Computed values

## KAg2InCl6 in R3
r2SCAN+rVV10 shifted to the HSE06 gap results
ordinary index no at 589 nm (E ⊥ c): 1.87
index of refraction along c at a wavelength of 589 nm: 1.86

## monoclinic MnNiLa2O6, calculated at 600 K
r2SCAN+U results
a-axis lattice thermal conductivity of a single 100 nm grain: 2.1 W/(m·K)
b-axis lattice thermal conductivity of a single 100 nm grain: 2.0 W/(m·K)
intragranular κ_lat along the c axis (grain size 100 nm): 1.9 W/(m·K)

## VNb3O8 in Cm, No. 8
r2SCAN+U results
stiffness matrix element C11: 210 GPa
stiffness matrix element C12: 113 GPa
stiffness matrix element C13: 75.0 GPa
stiffness matrix element C22: 344 GPa
stiffness matrix element C23: 103 GPa
stiffness matrix element C33: 272 GPa

## Si4C3Ge in I-42m, No. 121, P = 2.5 GPa
HSE06 results
cell volume per atom: 12 Å³ per atom

## AmI2 in P21/c, No. 14
r2SCAN+rVV10 results
DOS effective mass md* of the conduction band: 0.68 mₑ
effective DOS Nc (T = 300 K): 1.4e+19 cm^-3
energy of the next same-spin conduction band above the lowest conduction band: 0.08 eV
E_CBM(opposite spin) − E_CBM: 0.85 eV
hole effective mass mp*: 15 mₑ
valence-band density-of-states effective mass: 11 mₑ

## SnSb3As in Cc, No. 9
r2SCAN+rVV10 shifted to the HSE06 gap results
zero-frequency electronic refractive index: 4.60
electronic part of the relative permittivity (εel): 21.2
n at 589 nm: 5.38
long-wavelength birefringence: 0.573
optical anisotropy Δn (589 nm): 0.965
threshold energy for direct absorption of 1 per micrometer: 0.88 eV

## Y3MoO6 in R-3, (11-23) surface
r2SCAN+U results
remark: may be polar
surface energy per unit area: 1.4 J m⁻²

## Ga4Zn2La3 in C2/m, No. 12
r²SCAN results
cell volume per atom: 24 Å³ per atom

## KCd2Zn2As2P in R-3m
r2SCAN shifted to the HSE06 gap results
ordinary index no at 589 nm (E ⊥ c): 3.98
index of refraction along c at a wavelength of 589 nm: 3.64

## Os3Ba5O15Cl in P63cm, No. 185
r²SCAN results
remark: without LO-TO splitting
maximum zone-center phonon frequency (no LO-TO splitting): 937 cm⁻¹

## AuAg2Sc3 in P4/mmm, No. 123
r²SCAN results
imaginary dielectric function ε2 (interband only) at 0.5 eV: 67
imaginary dielectric function ε2 (interband only) at 0.75 eV: 21
imaginary dielectric function ε2 (interband only) at 1 eV: 8.4
imaginary dielectric function ε2 (interband only) at 1.25 eV: 6.4
imaginary dielectric function ε2 (interband only) at 1.5 eV: 7.0
imaginary dielectric function ε2 (interband only) at 2 eV: 5.3

## Al12CaO19 in P63/mmc, No. 194, (10-10) surface, Ca (out of CaAl6O2) termination above O, a half layer of O, Al6O2 (out of CaAl6O2) and 2 O
r²SCAN results
Δz of surface Ca (positive away from the slab center): -0.22 Å

## CoFeLa2Si2 in P-4m2, No. 115
r²SCAN results
Fe atomic magnetic moment μ(Fe): 1.26 μB
Co atomic magnetic moment μ(Co): -0.98 μB

## MnZr6Ge2 in P-62m, No. 189
r²SCAN results
bare Drude plasma energy: 2.52 eV
minimum unscreened plasma energy over polarizations: 1.93 eV
position of the lowest plasmon resonance: 16.99 eV
LSPR quality factor −ε′/ε″ (λ = 633 nm): 0.02
solar absorptance of an opaque sample: 43 %
T_vis of a 10 nm film: 25 %

## Sn3Ga2Ba in P6/mmm, No. 191
r²SCAN results
bare Drude plasma energy: 6.25 eV
minimum unscreened plasma energy over polarizations: 4.83 eV
position of the lowest plasmon resonance: 11.57 eV
LSPR quality factor −ε′/ε″ (λ = 633 nm): 1.1
solar absorptance of an opaque sample: 21 %
T_vis of a 10 nm film: 20 %

## Pt3Ni3Co2 in Pmmm, No. 47
r²SCAN results
calculated electronic band gap: 0.0 eV